## MoWGe4 [P4/mmm]
r2SCAN results
hull distance: 86 meV per atom
cohesive energy: 4.84 eV atom⁻¹
DOS at E_F: 0.17 per eV per atom
Sommerfeld constant without mass enhancement: 2.34 mJ/(mol K²)
D_calc: 10.49 g/cm^3
formation energy E_f calculated with spin–orbit coupling (SOC): 0.025 eV atom⁻¹

## RhSr5 [Pnma]
r2SCAN results
hull distance: 31 meV per atom
cohesive energy: 2.53 eV atom⁻¹
DOS at E_F: 0.67 per eV per atom
Sommerfeld constant without mass enhancement: 9.48 mJ/(mol K²)
D_calc: 3.45 g/cm^3

## Na2O [Fm-3m]
LDA results
average linear thermal expansion coefficient at 300 K: 22.90 ppm/K
Grüneisen parameter at 300 K: 1.433
C_P(T = 300 K): 67.80 J/(mol K)
entropy S at T = 298.15 K: 70.50 J/(mol K)
experimental value: heat capacity 68.2 J/(mol K) (C1 type, 298 K), standard entropy 72.8 J/(mol K) (298 K)

## MgSc2S3 [P-3m1]
r2SCAN results
hull distance: 23 meV per atom
cohesive energy: 5.06 eV atom⁻¹
DOS at E_F: 0.35 per eV per atom
Sommerfeld constant without mass enhancement: 4.98 mJ/(mol K²)
D_calc: 3.28 g/cm^3

## NiC6N2H4Br2 [Pmc21]
r²SCAN+rVV10 results
C_v(50 K): 51 J/(mol K)
C_v(100 K): 99 J/(mol K)
C_v(200 K): 150 J/(mol K)
C_v(298 K): 186 J/(mol K)
C_v(600 K): 262 J/(mol K)
C_v(1000 K): 310 J/(mol K)

## AlMgSc2 [Fm-3m]
r2SCAN results
hull distance: 0.0 meV per atom
cohesive energy: 3.64 eV atom⁻¹
DOS at E_F: 0.61 per eV per atom
Sommerfeld constant without mass enhancement: 5.76 mJ/(mol K²)
D_calc: 2.82 g/cm^3

## Al3CoEr [Pnma]
r²SCAN, harmonic results
r2SCAN phonon entropy S_ph(298 K): 137.0 J/(mol K)
highest zone-centre mode frequency from r²SCAN, neglecting LO–TO splitting: 403 1/cm
r2SCAN imaginary soft-mode frequency (most negative value, 0 if none): 0 1/cm
frequency of the lowest-lying optic mode at the Brillouin-zone centre (r²SCAN, imaginary taken as negative): 70 1/cm
average phonon frequency ⟨ω⟩ calculated with r2SCAN: 224 1/cm
r2SCAN ZPE: 41.7 meV per atom

## Ba3MgTa2O9 [P-3m1]
r2SCAN results
vib. entropy (50 K): 26 J/(mol K)
vib. entropy (100 K): 96 J/(mol K)
vib. entropy (200 K): 234 J/(mol K)
vib. entropy (298 K): 345 J/(mol K)
vib. entropy (600 K): 576 J/(mol K)
vib. entropy (1000 K): 760 J/(mol K)

## Ge3C [R3m]
PBEsol results
lowest zone-center optical phonon frequency (negative if imaginary): 80.44 1/cm
average linear thermal expansion coefficient at 300 K: 5.958 ppm/K
in-plane (⊥ c) coefficient of linear thermal expansion at 300 K: 3.935 ppm/K
α_c at 300 K: 10.01 ppm/K
Grüneisen parameter at 300 K: 0.768
C_P(T = 300 K): 85.60 J/(mol K)

## Zn3Li4RbF12 [Im-3]
r2SCAN results
hull distance: 71 meV per atom
cohesive energy: 3.79 eV atom⁻¹
DOS at E_F: 0.75 per eV per atom
Sommerfeld constant without mass enhancement: 35.4 mJ/(mol K²)
D_calc: 4.17 g/cm^3

## Ni4Mo [I4/m]
r2SCAN results
C_v(50 K): 18.0 J/(mol K)
C_v(100 K): 65.5 J/(mol K)
C_v(200 K): 104.5 J/(mol K)
C_v(298 K): 115.0 J/(mol K)
C_v(600 K): 122.0 J/(mol K)
C_v(1000 K): 124.0 J/(mol K)

## Zn3Ni12Nb [P4/mmm]
r2SCAN results
hull distance: 14 meV per atom
cohesive energy: 4.33 eV atom⁻¹
DOS at E_F: 0.56 per eV per atom
Sommerfeld constant without mass enhancement: 21.1 mJ/(mol K²)
D_calc: 9.15 g/cm^3

## CoSc3P2 [Pnma]
r2SCAN results
hull distance: 0.0 meV per atom
cohesive energy: 5.16 eV atom⁻¹
DOS at E_F: 0.39 per eV per atom
Sommerfeld constant without mass enhancement: 5.46 mJ/(mol K²)
D_calc: 4.23 g/cm^3

## La2Au3In5 [Cmc21]
r²SCAN, harmonic, at constant volume results
r²SCAN-calculated harmonic lattice heat capacity C_v at 298 K: 245 J/(mol K)

## a-SiBOx (Si:B = 94:6)
r²SCAN+rVV10 results
remark: a learned potential made the glass
S_vib(300 K): 1.67 k_B per atom
zero-point vibrational energy: 106 meV per atom

## Rh5Mn3 [Amm2]
r2SCAN results
hull distance: 40 meV per atom
cohesive energy: 4.89 eV atom⁻¹
DOS at E_F: 1.16 per eV per atom
Sommerfeld constant without mass enhancement: 21.84 mJ/(mol K²)
D_calc: 10.24 g/cm^3

## PdK3H5 [P4/mbm]
r2SCAN results
C_v(50 K): 56.7 J/(mol K)
C_v(100 K): 90.9 J/(mol K)
C_v(200 K): 122.4 J/(mol K)
C_v(298 K): 144.9 J/(mol K)
C_v(600 K): 184.5 J/(mol K)
C_v(1000 K): 205.2 J/(mol K)

## RhCaCl6 [R-3]
PBEsol+DMFT results
electronic specific heat coefficient C_el/T: 32.016 mJ/(mol K²)

## PdRhYSi2 [I-4m2]
r2SCAN results
hull distance: 36 meV per atom
cohesive energy: 5.65 eV atom⁻¹
DOS at E_F: 0.54 per eV per atom
Sommerfeld constant without mass enhancement: 6.35 mJ/(mol K²)
D_calc: 7.12 g/cm^3

## InAg7Sr2 [P-4m2]
r2SCAN results
hull distance: 66 meV per atom
cohesive energy: 2.79 eV atom⁻¹
DOS at E_F: 0.36 per eV per atom
Sommerfeld constant without mass enhancement: 8.6 mJ/(mol K²)
D_calc: 7.33 g/cm^3

## B2 MgLi
r2SCAN results
hull distance: 0.0 meV per atom
cohesive energy: 1.70 eV atom⁻¹
DOS at E_F: 0.39 per eV per atom
Sommerfeld constant without mass enhancement: 1.86 mJ/(mol K²)
D_calc: 1.28 g/cm^3

## Sr2MnReO6 [P21/c]
r2SCAN results
hull distance: 0.0 meV per atom
cohesive energy: 5.64 eV atom⁻¹
DOS at E_F: 0.20 per eV per atom
Sommerfeld constant without mass enhancement: 4.8 mJ/(mol K²)
D_calc: 6.78 g/cm^3
formation energy E_f calculated with spin–orbit coupling (SOC): -2.499 eV atom⁻¹

## Ba2TiAs2 [Ibam]
r²SCAN+rVV10 results
hull distance: 92 meV per atom
cohesive energy: 4.27 eV atom⁻¹
DOS at E_F: 0.58 per eV per atom
Sommerfeld constant without mass enhancement: 6.80 mJ/(mol K²)
D_calc: 5.16 g/cm^3

## Co4La3 [Immm]
r2SCAN results
hull distance: 91 meV per atom
cohesive energy: 4.36 eV atom⁻¹
DOS at E_F: 0.31 per eV per atom
Sommerfeld constant without mass enhancement: 5.11 mJ/(mol K²)
D_calc: 7.06 g/cm^3